{"compound": "Gd6WO12", "space_group": "R-3", "method": "DFT (r2SCAN)", "remark": "without LO-TO splitting", "highest phonon wavenumber at q = 0 (without LO–TO splitting) [cm-1]": 784}